formula, space group, case, method, harmonic heat capacity C_V at 298 K (r2SCAN) [J/(mol K)]
Mg2Zr3N5, "I4/mmm, #139", -, "r2SCAN, harmonic, at constant volume", 192
Nb3Zn3N, "Fd-3m, #227", element: N, "r2SCAN, harmonic, at constant volume", 155.4
tetragonal zircon BiVO4, I41/amd, element: Bi, "r2SCAN, harmonic, at constant volume", 115.8
Ti4CN3, Pm-3m, element: Ti, "r2SCAN, harmonic, at constant volume", 143.2
MgTi4N5, "C2/m, #12", -, "r2SCAN, harmonic, at constant volume", 181
rock-salt ScS, -, -, "r2SCAN, harmonic, at constant volume", 44.8
Sr3Ga2O6, "I4/mmm, #139", -, "r2SCAN, harmonic, at constant volume", 228
K2ZnSiTe4, I-42m, -, "r2SCAN, harmonic, at constant volume", 191.2
HgBeTe2, "I-42d, #122", -, "r2SCAN+rVV10, harmonic, at constant volume", 90.8
Ta2V3Si3, "I4cm, #108", -, "r2SCAN, harmonic, at constant volume", 170.4
AgZnGaSe3, "Cm, #8", -, "r2SCAN+rVV10, harmonic, at constant volume", 142.2
ordered Mg0.5Zn0.5Hf0.5Ti0.5Al2, "Pmm2, #25", -, "r2SCAN, harmonic, at constant volume", 89.2
Li2CaMgAl2N4, "Pc, #7", -, "r2SCAN, harmonic, at constant volume", 176
Fe6GeTe6S2, "C222, #21", -, "r2SCAN+rVV10, harmonic, at constant volume", 351
ScMoO4, "C2/m, #12", -, "r2SCAN, harmonic, at constant volume", 111.6
MoBe3, "Pm-3m, #221", -, "r2SCAN, harmonic, at constant volume", 69.6
ordered Hg0.5Zn0.5GeAs2, "I-4, #82", element: Hg, "r2SCAN+rVV10, harmonic, at constant volume", 93.6
AgSbO3, "Pmma, #51", -, "r2SCAN, harmonic, at constant volume", 97.5
Zr2Ru, P4/mmm, -, "r2SCAN, harmonic, at constant volume", 71.1
Al2SiTe, "I-42d, #122", -, "r2SCAN+rVV10, harmonic, at constant volume", 87.6
Sc2MgSi2, "P4/mbm, #127", -, "r2SCAN, harmonic, at constant volume", 110.5
layered LiTiO2, R-3m, -, "r2SCAN, harmonic, at constant volume", 78.4
Tb2Ni6InAl9, P6/mmm, element: In, "r2SCAN, harmonic, at constant volume", 403
ScInSe2, R-3m, -, "r2SCAN+rVV10, harmonic, at constant volume", 96.0